DFT results

[PET-OMAD-S (machine-learned potential)] PtAu (space group P4/mmm, no. 123): VRH shear modulus G = 34.02 GPa, E_VRH = 97.03 GPa, mixing enthalpy (reference states: Pt and Au, both in space group Fm3̄m) = 72.85 meV/atom, Hill-averaged Poisson ratio = 0.426, longitudinal sound velocity vl (polycrystalline) = 3.585 km s⁻¹, polycrystalline shear wave velocity = 1.288 km s⁻¹
[PET-MAD-S 1.6 (machine-learned potential)] YScAl₂N₄ (space group R3̄m, no. 166): VRH shear modulus G = 134.4 GPa, E_VRH = 330.1 GPa, elastic stiffness constant C11 = 398.8 GPa, elastic stiffness constant C12 = 125.4 GPa, elastic stiffness constant C13 = 75.10 GPa, elastic stiffness constant C33 = 469.4 GPa